DFT results

Within DFT-r2SCAN, Al1 Hf4 Pd15 [P4/mmm, no. 123] is found to have a nearest-neighbour Pd–Al distance of 2.75 Å, a distance between nearest palladium atoms of 2.75 Å and a nearest-neighbour Hf–Pd distance of 2.76 Å.

Within DFT-r2SCAN, La2 P1 Pt7 Rh1 [Amm2, no. 38] is found to have a modulus of rigidity (G) of 64.7 GPa, a tensile modulus of 173 GPa, a Poisson's ratio σ of 0.34, a volumetric mass density of 14.6 g/cm^3, a bulk modulus of 176 GPa and an elastic anisotropy (universal index) of 0.16.

Within DFT-r2SCAN, V2C/InAlAs2(001) is found to have an interface energy E_int of 1.28 J/m².

Au3 Hf3 Ni2 [P-62m, no. 189] was studied in DFT-r2SCAN, where its unscreened free-carrier plasma energy ħω_p equals 3.89 eV, its lowest principal unscreened plasma frequency equals 2.64 eV, its first (lowest) plasmon energy equals 13.47 eV, its plasmonic quality factor −ε1/ε2 at 633 nm equals 0.02, its absorptance averaged over the solar spectrum in the opaque limit equals 42 % and its daylight transmittance of a 10 nm film equals 33 %.

Within DFT-r2SCAN, Fe1 Zn13 [C2/m, no. 12] is found to have a reflectivity at 450 nm of 69 %, a reflectivity at 550 nm of 68 %, a reflectivity at 633 nm of 67 % and a reflectivity at 650 nm of 67 %.

Within DFT-HSE06, Al3BC [P63/mmc] is found to have a calculated energy gap of 1.0 eV.

Within DFT-PBEsol, C1 Ge3 [R-3m, no. 166] is found to have a formation enthalpy of 0.5 eV per atom.

Ca1 Co1 F5 [C2/m, no. 12] was studied in DFT-HSE06, where its calculated energy gap equals 4.5 eV.

F3 Li1 Mn1 [R3c, no. 161] was studied in r2SCAN+U with spin-orbit coupling, where its weak ferromagnetic component of the moment per magnetic ion equals 0.017 μB and its canting angle equals 0.19 degrees.

As2 Pa1 Rb1 [R-3m, no. 166] was studied in r2SCAN+rVV10, where its electron effective mass mn* (density of states) equals 13 m_0, its effective conduction band density of states (300 K) equals 1.2e+21 cm^-3, its energy separation to the next conduction band equals 0.11 eV, its hole mass equals 1.7 m_0, its hole density-of-states effective mass equals 10 m_0 and its effective valence band density of states (300 K) equals 7.9e+20 cm^-3.

Within PET-MAD-S 1.6 (machine-learned potential), Ag2 As2 Ba1 Ca1 [P-3m1, no. 164] (+2% isotropic strain within the (11-20) plane) is found to have a min. optical phonon freq. at Γ (imag. as negative) of 56.95 cm-1.

Within DFT-r2SCAN, Ta4AlC3 [P63/mmc] is found to have a Ta 5d partial density of states at the Fermi level per eV per Ta atom of 0.52, an Al 3p partial density of states at the Fermi level per eV per Al atom of 0.19 and a C 2p partial density of states at the Fermi level per eV per C atom of 0.13.

Within r2SCAN+rVV10, Cl6 Mg1 Na1 Tm1 [P-31c, no. 163] is found to have a thulium 5d occupation number per atom of 1.7, a chlorine 3p occupation number per atom of 5.6 and a barycentre of the filled part of the Cl 3p band referenced to the valence band edge Ev of -1.30 eV.

CB electrons in Ba1 Ga2 S6 Si1 [P1, no. 1] was studied in HSE06 + spin-orbit coupling, where its 600 K Seebeck coefficient when doped to 1e+18 carriers per cubic centimeter equals -509 uV/K, its 600 K Seebeck coefficient when doped to 1e+19 carriers per cubic centimeter equals -314 uV/K, its 600 K Seebeck coefficient when doped to 1e+20 carriers per cubic centimeter equals -150 uV/K and its 600 K Seebeck coefficient when doped to 1e+21 carriers per cubic centimeter equals -74 uV/K.

N3 Sc2 Zr1 [Immm, no. 71] was studied in phonons alone in r2SCAN, at 300 K, where its r2SCAN electron mean free path at room temperature, including any spin-orbit correction equals 12.9 nm and its ρph(300 K) from r2SCAN with any SOC correction equals 11.18 μΩ cm.

Co1 Fe3 Ir2 [P-3m1, no. 164] was studied in DFT-r2SCAN, where its maximum on-site magnetic moment equals 3.29 μB, its magnetization equals 2.01 T, its modulus of the electron spin polarization P(EF) equals 64 % and its energy advantage of parallel spin alignment over the best alternative arrangement equals 85 meV per magnetic atom.

Within DFT-r2SCAN, MgBe2N2 [P-3m1] is found to have a nearest-neighbour Be–N distance of 1.76 Å and a nearest-neighbour Mg–N distance of 2.20 Å.

Within HSE06+D3(BJ), Bi3 Br4 Lu1 O4 [I4mm, no. 107] is found to have a V/N of 20 Å3/atom.

Within r2SCAN+rVV10, As3 Ca1 Fe5 [P2_1/m, no. 11] is found to have a volumetric mass density of 6.71 g/cm^3, a ΔE vs. competing phases of 40 meV/atom, a cohesive energy (E_coh) of 4.33 eV per atom and a D(EF) of 0.40 per eV per atom.

Within r2SCAN+rVV10, Ba1 Cu1 Dy1 Te3(001) [Cmcm, no. 63] (outermost layer half a plane of BaCuTe, subsurface Te, from the bulk band edges) (remark: 4f levels left out) is found to have a valence band maximum below the vacuum level of 4.4 eV.

Ga3 O7 V1 [R3m, no. 160] was studied in DFT-HSE06, where its total magnetic moment per atom equals 0.0 μ_B/atom.

Cd2 Cl6 Pd1 [C2/c, no. 15] was studied in r2SCAN+rVV10, where its formation enthalpy equals -1.1 eV per atom.

Within DFT-HSE06, PbHf3O8 [Pmmm] is found to have a calculated direct gap Eg^dir of 2.90 eV and a volumetric mass density of 9.36 g/cm^3.

Within DFT-r2SCAN, Cu1 Rh8 Y3 [R3m, no. 160] is found to have a real part of the relative permittivity at 633 nm of -11 and an imaginary dielectric function ε2(633 nm) of 29.

Within DFT-r2SCAN, KFeRhSe3 [P-1] is found to have a valence-band hole effective mass at an angle of 13° to the reciprocal axis c* of 1.2 m_0, a hole mass 17° off [110] of 4.5 m_0 and a hole mass 32° off [1−10] of 7.0 m_0.

Within r2SCAN with HSE06 band edges, a copper substitutional on beryllium (Cu_Be) in Be1 C1 N2 [I-42d, no. 122] is found to have a ZPL position for electron capture by a center of charge 0 of 3.52 eV, an E_rel (e⁻ capture at q = 0) of 0.49 eV, a mean phonon energy of the q → q − 1 electron-capture transition with q = 0 of 118 meV, a classical activation energy for non-radiative electron capture by a centre of charge 0 of 4.64 eV, a peak emission energy Eem for electron capture at charge 0 (if radiative) of 3.03 eV and an emission FWHM at room temperature for electron capture in charge state 0 of 0.57 eV.

Ce1 Cu1 K1 Te3 [Cmcm, no. 63] was studied in r2SCAN+rVV10, where its hull distance equals 18 meV/atom, its cohesive energy (E_coh) equals 3.94 eV per atom, its volumetric mass density equals 5.46 g/cm^3 and its formation energy per atom including spin-orbit coupling equals -1.123 eV per atom.

Ga1 Rh3 [I4/mmm, no. 139] was studied in DFT-r2SCAN, where its V/N equals 14 Å3/atom.

Within DFT-r2SCAN, Y6BS5 [C2/m] is found to have an electronic DOS at the Fermi energy of 0.32 per eV per atom.

LaPtCu [P-6m2] was studied in DFT-r2SCAN, where its real part of the relative permittivity at 633 nm equals 6.5 and its imaginary dielectric function ε2(633 nm) equals 17.

Within DFT-r2SCAN, Y2TeO6 [P212121] is found to have a hole effective mass along c of 19 m_0, a b-axis hole effective mass of 19 m_0 and a hole mass along the a-axis of 20 m_0.

Within r2SCAN + spin-orbit coupling, holes in the valence band of Ag4 P2 S7 [C2/c, no. 15] is found to have a largest ratio of power factor to scattering time at room temperature of 7.6 ×10¹⁰ W/(m K² s) and a largest ratio of power factor to scattering time at 600 K of 13 ×10¹⁰ W/(m K² s).